r2SCAN predicts that ScTaGe [P4/nmm] has an average partial charge on scandium by Bader partitioning of 1.51 e, an average partial charge on tantalum by Bader partitioning of 0.33 e and an average partial charge on germanium by Bader partitioning of -1.84 e. r2SCAN, corrected for spin-orbit coupling gives C15 HfV2 [Fd-3m] a ΔEf of 0.02 eV atom⁻¹.